1. KErSnI6 (P312): r2SCAN+rVV10 field gradient Vzz (K) -0.062 ×10²¹ V/m², field gradient's asymmetry (K) 0.00, quadrupole coupling size (K) 0.091 MHz, highest NQR line (K) 0.045 MHz, field gradient Vzz (Sn) -0.102 ×10²¹ V/m², field gradient's asymmetry (Sn) 0.00
2. SrAu2(SO4)4 (Fddd): DFT-r2SCAN field gradient Vzz (Sr) 2.98 ×10²¹ V/m², field gradient's asymmetry (Sr) 0.08, quadrupole coupling size (Sr) 22.0 MHz, highest NQR line (Sr) 3.66 MHz, field gradient Vzz (S) -4.74 ×10²¹ V/m², field gradient's asymmetry (S) 0.77
3. Y2RhCu (P4/mmm): DFT-r2SCAN field gradient Vzz (Y) 2.87 ×10²¹ V/m², field gradient's asymmetry (Y) 0.78, field gradient Vzz (Rh) -0.72 ×10²¹ V/m², field gradient's asymmetry (Rh) 0.00, field gradient Vzz (Cu) -0.47 ×10²¹ V/m², field gradient's asymmetry (Cu) 0.00
4. HfNb2Pd (P4mm): DFT-r2SCAN field gradient Vzz (Hf) 5.16 ×10²¹ V/m², field gradient's asymmetry (Hf) 0.00, quadrupole coupling size (Hf) 420 MHz, highest NQR line (Hf) 90.1 MHz, field gradient Vzz (Pd) -9.13 ×10²¹ V/m², field gradient's asymmetry (Pd) 0.00
5. MgHfZn6 (Amm2): DFT-r2SCAN field gradient Vzz (Mg) 1.09 ×10²¹ V/m², field gradient's asymmetry (Mg) 0.21, quadrupole coupling size (Mg) 5.24 MHz, highest NQR line (Mg) 1.56 MHz, field gradient Vzz (Hf) 7.01 ×10²¹ V/m², field gradient's asymmetry (Hf) 0.70
6. Tl2CaF8 (C2/m): DFT-r2SCAN field gradient Vzz (Tl) -18.4 ×10²¹ V/m², field gradient's asymmetry (Tl) 0.41, field gradient Vzz (Ca) 3.79 ×10²¹ V/m², field gradient's asymmetry (Ca) 0.29, quadrupole coupling size (Ca) 3.74 MHz, highest NQR line (Ca) 0.794 MHz
7. KCeSiS4 (P21): r2SCAN+rVV10 field gradient Vzz (K) 0.84 ×10²¹ V/m², field gradient's asymmetry (K) 0.42, quadrupole coupling size (K) 1.22 MHz, highest NQR line (K) 0.630 MHz, field gradient Vzz (Si) -1.10 ×10²¹ V/m², field gradient's asymmetry (Si) 0.49
8. CeZnPN (R-3m): DFT-r2SCAN field gradient Vzz (Zn) 3.19 ×10²¹ V/m², field gradient's asymmetry (Zn) 0.00, quadrupole coupling size (Zn) 9.41 MHz, highest NQR line (Zn) 2.82 MHz, field gradient Vzz (P) 0.32 ×10²¹ V/m², field gradient's asymmetry (P) 0.00